Crystal  Space group  Method  Canting angle [°]  Weak moment per magnetic atom [μB]
ThMnO3  Pnma  r²SCAN+U with spin-orbit coupling  0.51  0.041